Computed values

* AgTaS3 in Pnma: DFT (PBEsol) unit-cell volume (Z = 4) 430.9 Å³
* SiSe2 in C2/c: SevenNet-0+D3(BJ) (machine-learned potential) volume of the conventional unit cell (Z = 4) 319.4 Å³, volume per atom 26.61 Å³
* ScHfZr2N in Cmc21: PET-OMat-S (machine-learned potential) cell volume V (Z = 4) 380.6 Å³
* ordered Cd0.2Hg0.8Se in I-4: N12 cell volume (20 atoms) 587.0 Å³
* HfZrTiGeO8 in I-4: SevenNet-l3i5 (machine-learned potential) unit cell volume (24 atoms) 260.0 Å³, volume per atom 10.83 Å³
* CoSiTe4 in P4/mmm: r2SCAN+rVV10 volume of the conventional unit cell 153.1 Å³, number of formula units Z 1
* Ti2CrGa2 in P4/mbm: PET-OMat-S (machine-learned potential) unit-cell volume 155.1 Å³, number of atoms in the cell 10
* SiO2 in Fddd: MACE-MPA-0 (machine-learned potential) cell volume V 672.7 Å³, number of formula units Z 16
* Rb3NbO4 in I-42m: DFT (LDA) cell volume (Z = 2) 361.4 Å³
* Ga4AlAs2PSb2 in Cm: DFT (LDA) volume of the conventional unit cell 480.0 Å³, number of formula units Z 2, volume per atom 24.00 Å³
* Au2AgPdIn2 in C2: MACE-MPA-0 (machine-learned potential) unit cell volume (Z = 2) 226.1 Å³
* L12 Ni3Si: r2SCAN+rVV10 volume of the conventional unit cell (4 atoms) 41.28 Å³